We ran r2SCAN+rVV10 on a Co2Al9(101)/TaSi2(0001) stack and found that its work of separation is 3.45 J/m² and its shortest distance across is 2.14 Å.

When a Ga2AsP(100) [zincblende (110)]/Ba3P14(010) stack is calculated with r2SCAN+rVV10, the work of separation is 0.60 J/m², the shortest distance across is 2.20 Å and the interface dipole is 0.92 eV.

When a VFeSb(100)/PbS(100) stack is calculated with r2SCAN+rVV10, the work of separation is 1.85 J/m², the shortest distance across is 2.32 Å and the interface dipole is 0.366 eV.

When the rock salt-type CaO(001)–Cr(110) interface is calculated with r2SCAN+rVV10 (remark: this method failed a lab check: a work of adhesion's change between two substrates), the work of separation is 1.39 J/m², the work of adhesion (at most twice the metal's surface energy) is 1.39 J/m² and the contact angle is 124 degrees.

We ran r2SCAN+rVV10 on P63/mmc Zr(10-10) on Pnma LaBO3(101) (remark: this method failed a lab check: work of separation) and found that its work of separation is 1.59 J/m².

We ran r2SCAN+rVV10 on a Pt(110)/CoAl(110) stack and found that its work of separation is 4.77 J/m², its shortest distance across is 2.43 Å and its contact potential is 0.444 eV.

When the rhombohedral trifluoride-type AlF3(10−10)–Co(0001) interface is calculated with r2SCAN+rVV10 (remark: this method failed a lab check: a work of adhesion's change between two substrates), the work of separation is 0.260 J/m², the work of adhesion (at most twice the metal's surface energy) is 0.259 J/m² and the contact angle is 154 degrees.

We ran r2SCAN+rVV10 on a Cs(100)/cubic TaN(100) stack and found that its work of separation is 0.59 J/m², its shortest distance across is 3.03 Å and its contact potential is -1.00 eV.

When R32 Ni3S2(10-11) on P-3m1 Pr2O2S(01-11) is calculated with r2SCAN+rVV10 (remark: this method failed a lab check: work of separation), the work of separation is 1.03 J/m².

When a CoAl(111)/CsO(011) stack is calculated with r2SCAN+rVV10 (remark: this method failed a lab check: work of separation), the work of separation is 0.45 J/m².

When a Cu2ZnGeS4(001)/BeSe(100) stack is calculated with r2SCAN+rVV10, the work of separation is 1.57 J/m², the shortest distance across is 2.18 Å and the interface dipole is -1.28 eV.

We ran r2SCAN+rVV10 on R3m BaTiO3(11-20) on F-43m AlAs(110) and found that its work of separation is 1.62 J/m², its shortest distance across is 1.82 Å and its interface dipole is -2.27 eV.

When Ni(001) on LiYF4(112) (scheelite structure) is calculated with r2SCAN+rVV10 (remark: this method failed a lab check: a work of adhesion's change between two substrates), the work of separation is 0.70 J/m², the work of adhesion (at most twice the metal's surface energy) is 0.70 J/m² and the contact angle is 139 degrees.

We ran r2SCAN+rVV10 on Pmmn RuB2(100) on Fm-3m Mg2Ge(111) (remark: this method failed a lab check: work of separation) and found that its work of separation is 1.80 J/m².

We ran r2SCAN+rVV10 on a TaGe2(0001)/Cr2AlC(0001) stack and found that its work of separation is 5.21 J/m², its shortest distance across is 2.51 Å and its contact potential is -0.22 eV.

When the BaO-terminated cubic perovskite-type BaZrO3(001)–Ti(0001) interface is calculated with r2SCAN+rVV10 (remark: this method failed a lab check: a work of adhesion's change between two substrates), the work of separation is 1.44 J/m², the work of adhesion (at most twice the metal's surface energy) is 1.44 J/m² and the contact angle is 114 degrees.

When a HfS2(0001)/V2O5(001) stack is calculated with r2SCAN+rVV10, the work of separation is 0.200 J/m², the shortest distance across is 3.12 Å and the interface dipole is -0.739 eV.

When P4/mmm CoPt(100) on Cmcm La3TaO7(001) is calculated with r2SCAN+rVV10 (remark: this method failed a lab check: work of separation), the work of separation is 2.01 J/m².

We ran r2SCAN+rVV10 on a Tl2O(0001)/HfS2(0001) stack and found that its work of separation is 0.37 J/m², its shortest distance across is 3.73 Å and its interface dipole is -0.59 eV.

When a TmAu(100)/Na2PtO2(001) stack is calculated with r2SCAN+rVV10 (remark: this method failed a lab check: work of separation), the work of separation is 2.18 J/m².

We ran r2SCAN+rVV10 on a NbB2(10-11)/HfN(100) stack and found that its work of separation is 2.34 J/m², its shortest distance across is 2.38 Å and its contact potential is 2.24 eV.

We ran r2SCAN+rVV10 on a Zn(0001)/Ag2O(110) stack (remark: this method failed a lab check: work of separation) and found that its work of separation is 1.66 J/m².

When P4/nmm SnO(001) on P-3m1 SnSe2(0001) is calculated with r2SCAN+rVV10, the work of separation is 0.23 J/m², the shortest distance across is 3.74 Å and the interface dipole is -0.95 eV.

We ran r2SCAN+rVV10 on R-3m Al4C3(0001) on P63/mmc Al5C3N(0001) and found that its work of separation is 2.79 J/m², its shortest distance across is 2.16 Å and its interface dipole is -0.0328 eV.

When P21/m MoTe2(001) on Pm-3m LuPd(110) is calculated with r2SCAN+rVV10, the work of separation is 1.27 J/m², the shortest distance across is 2.75 Å and the contact potential is 1.07 eV.

When a HfSe3(001)/tetragonal BaTiO3(100) stack is calculated with r2SCAN+rVV10, the work of separation is 0.48 J/m² and the shortest distance across is 3.36 Å.

When Fd-3m MgAl2O4(110) on Cmc21 HfGeTe4(010) is calculated with r2SCAN+rVV10, the work of separation is 0.43 J/m², the shortest distance across is 2.33 Å and the interface dipole is -0.03 eV.

We ran r2SCAN+rVV10 on a ThRh3(110)/FeNi3(110) stack and found that its work of separation is 4.40 J/m², its shortest distance across is 2.38 Å and its contact potential is 0.19 eV.

When a Ba4As2O(001)/InP(100) stack is calculated with r2SCAN+rVV10, the work of separation is 1.09 J/m², the shortest distance across is 2.58 Å and the interface dipole is -1.28 eV.

We ran r2SCAN+rVV10 on Ag(001) on BaF2(111) (fluorite structure) (remark: this method failed a lab check: a work of adhesion's change between two substrates) and found that its work of separation is 0.44 J/m², its work of adhesion (at most twice the metal's surface energy) is 0.44 J/m² and its contact angle is 131 degrees.

When a NbIr(110)/LaRh2(111) stack is calculated with r2SCAN+rVV10, the work of separation is 3.47 J/m², the shortest distance across is 2.44 Å and the contact potential is 1.46 eV.

We ran r2SCAN+rVV10 on a Ga2Te5(101)/RbPrSe2(10-14) stack and found that its work of separation is 0.349 J/m², its shortest distance across is 2.46 Å and its interface dipole is 0.721 eV.